Simulation summary

Q: What does DFT-r2SCAN give for CaAlAs in Cmcm?
A: The colour CIELAB (L*) is 68, the colour CIELAB (a*) is -1, the colour CIELAB (b*) is -5 and the colour CIELAB (C*) is 5.

Task: estimate the r2SCAN+rVV10 result for Eu3Ga2As4 in C2/c.
Answer: plasma frequency 0.42 eV, rms Fermi velocity 1.88 ×10⁵ m/s, resistivity times mean free path 575 ×10⁻¹⁶ Ω m², lowest plasma frequency 0.31 eV, highest plasma frequency 0.47 eV and resistivity times mean free path along best axis 462 ×10⁻¹⁶ Ω m²